Computed values

AuAlS2 (Pccm, No. 49) | r2SCAN+rVV10 | gap slope with pressure: -231 meV/GPa | calculated gap slope with log volume: 4.82 eV | calculated least direct gap slope with log volume: 3.04 eV | hydrostatic bulk modulus: 20.8 GPa
GaAs, Ni-for-Ga substitution (Ni_Ga) | r2SCAN with HSE06 band edges | unpaired electrons (charge -1): 2 | unpaired electrons (charge -2): 1
β-LuBO3 | DFT (r2SCAN) (remark: without LO-TO splitting) | highest zone-center phonon frequency: 1248 cm⁻¹
ordered TiGa0.2Al0.8 (P4/mmm, No. 123) | DFT (r2SCAN) | electron phonon coupling lambda: 0.38 | three lowest branches share of lambda: 28 % | superconducting temperature: 0.25 K | superconducting temperature anisotropic: 0.90 K | superconducting temperature by McMillan's formula: 0.29 K | superconducting temperature by Allen and Dynes formula: 0.30 K
Zr4Co7Ge6 (Im-3m, No. 229) | DFT (r2SCAN) | states at the Fermi level per eV per atom of its element (Zr 4d): 0.45 | states at the Fermi level per eV per atom of its element (Co 3d): 0.58 | states at the Fermi level per eV per atom of its element (Ge 4s): 0.014 | states at the Fermi level per eV per atom of its element (Ge 4p): 0.11
La4Sn3PbO4 (I4mm, No. 107) | DFT (PBEsol) (remark: doubtful) | density of states within about 0.4 eV of the Fermi level: 0.307 states/eV per atom
PtSn3S8 (R-3m, No. 166) | r2SCAN and r2SCAN+rVV10 | electronic permittivity: 7.09 | ionic permittivity: 4.96 | refractive index: 2.66 | birefringence: 0.680 | reflectance below the gap: 0.206 | electronic polarisability: 43.2 Å³ per formula unit
Co3Cu2AgSb6 (R-3, No. 148) | DFT (PBEsol) | calculated band gap: 0.00 eV
Sr2Pt3AgGa4 (P-4m2, No. 115) | DFT (r2SCAN) | states at the Fermi level per eV per atom of its element (Sr 4d): 0.49 | states at the Fermi level per eV per atom of its element (Pt 5d): 0.30 | states at the Fermi level per eV per atom of its element (Ag 4d): 0.074 | states at the Fermi level per eV per atom of its element (Ga 4s): 0.070 | states at the Fermi level per eV per atom of its element (Ga 4p): 0.55
CdGa2O4 (P-42m), +1.2% biaxial strain in the (001) plane | DFT (PBEsol) | static dielectric constant: 8.2
NaSb (P21/c) | r2SCAN+rVV10 | elastic constant (C46): 0.7 GPa
Ba5Bi2O10 (Cc, No. 9), native Ba interstitial (Ba_i) | r2SCAN with HSE06 band edges (remark: further charges may be stable) | transition level above valence band (+2/0): 1.88 eV | transition level below conduction band (+2/0): 0.91 eV